Calculated properties

[LDA] Si₂W (Pnma, #62), +1.6% biaxial strain in the (001) plane, other dimensions held: average DOS within approximately ±0.4 eV of the Fermi level = 0.106 states/eV per atom, ΔE vs. the undeformed cell = 10.98 meV atom⁻¹, average in-plane stress (tensile positive) = 7.670 GPa